{"formula": "Hf2ZrC2N", "sg": "I4mm", "xc": "DFT-r2SCAN", "cell volume V [Å³]": 148.6, "number of atoms in the cell": 12}
{"formula": "HfFe2Sn3", "sg": "Cmmm", "xc": "DFT-PBEsol", "unit-cell volume [Å³]": 229.0, "number of formula units Z": 2, "volume per atom [Å³]": 19.09}
{"formula": "AgVP2", "sg": "R-3m", "xc": "DFT-PBEsol", "unit cell volume (hexagonal axes) [Å³]": 176.0, "number of formula units Z": 3}
{"formula": "In2GaN3", "sg": "Cmc21", "xc": "DFT (LDA)", "unit-cell volume [Å³]": 330.5, "number of formula units Z": 4}
{"formula": "ordered Sn1.5Ge0.5C", "sg": "P63mc", "xc": "DFT-PBEsol", "unit cell volume [Å³]": 234.0, "number of atoms in the cell": 12}
{"formula": "Sr2Ni3", "sg": "P-3m1", "xc": "DFT-r2SCAN", "volume of the unit cell [Å³]": 124.9, "number of formula units Z": 1}
{"formula": "Sc6Ni5Ge", "sg": "Immm", "xc": "DFT-r2SCAN", "unit-cell volume [Å³]": 386.4, "number of atoms in the cell": 24}
{"formula": "Mn2VO4", "sg": "C2/m", "xc": "DFT-r2SCAN", "cell volume [Å³]": 306.3, "number of formula units Z": 4, "volume per atom [Å³]": 10.94}
{"formula": "alpha-tin", "sg": "Fd-3m", "xc": "GFN1-xTB (tight binding)", "cell volume (8 atoms) [Å³]": 275.5}
{"formula": "Li3Zn", "sg": "I4/mmm", "xc": "DFT-HSE06", "cell volume V (8 atoms) [Å³]": 134.2}
{"formula": "Ba2SrLaRu2Nb2O12", "sg": "P42/nnm", "xc": "DFT-r2SCAN", "volume of the unit cell (40 atoms) [Å³]": 521.2}
{"formula": "ThZr2N4", "sg": "Pnma", "xc": "DFT-r2SCAN", "volume of the unit cell (Z = 4) [Å³]": 377.2, "volume per atom [Å³]": 13.47}
{"formula": "zinc iodate (Zn(IO3)2)", "sg": "P21", "xc": "DFT-HSE06", "volume of the conventional unit cell [Å³]": 277.0, "number of atoms in the cell": 18}
{"formula": "BeBr2·H2O", "sg": "Cmc21", "xc": "r2SCAN+rVV10", "volume of the unit cell (Z = 4) [Å³]": 407.3, "volume per atom [Å³]": 16.97}
{"formula": "Ag2MgO4", "sg": "P-1", "xc": "DFT-r2SCAN", "cell volume [Å³]": 88.06, "number of atoms in the cell": 7, "volume per atom [Å³]": 12.58}
{"formula": "LaHgTe", "sg": "P4/nmm", "xc": "DFT-r2SCAN", "cell volume V (6 atoms) [Å³]": 185.0}